We ran PBEsol on Mg3ZnGa3 [C2/m] and found that its magnetic moment is 0.00 μB per formula unit.

We ran PBEsol+SOC on MoFe2Al [Fm-3m] (remark: not the ground state) and found that its magnetic moment is 0.79 μB/formula unit.